{"formula": "HfAgZn", "sg": "P-6m2", "xc": "DFT (PBEsol)", "unit cell volume (Z = 1) [Å³]": 50.94}
{"formula": "Bi4S5Te", "sg": "C2/m", "xc": "PBE+D3", "unit cell volume (20 atoms) [Å³]": 551.5}
{"formula": "NaBaBi(BO3)2", "sg": "P-1", "xc": "r²SCAN+rVV10", "volume of the conventional unit cell (Z = 2) [Å³]": 299.0}
{"formula": "Ga₄SnSb₂Te", "sg": "I-42m", "xc": "HSEsol", "unit-cell volume [Å³]": 456.5, "number of formula units Z": 2}
{"formula": "C10H12CoN2O8S2", "sg": "C2/c", "xc": "r²SCAN+rVV10", "unit cell volume [Å³]": 1417, "number of atoms in the cell": 140, "volume per atom [Å³]": 10.12}
{"formula": "SnGeSi₂O₈", "sg": "P3", "xc": "rigid-ion Morse (force field)", "unit cell volume (12 atoms) [Å³]": 239.0}
{"formula": "SrLa4In5", "sg": "P4/mmm", "xc": "DFT (r2SCAN)", "volume of the unit cell (10 atoms) [Å³]": 315.0, "volume per atom [Å³]": 31.50}
{"formula": "AgMnIn₄S₈", "sg": "R3m", "xc": "DFT (r2SCAN)", "conventional cell volume (hexagonal axes) [Å³]": 932.8, "number of formula units Z": 3}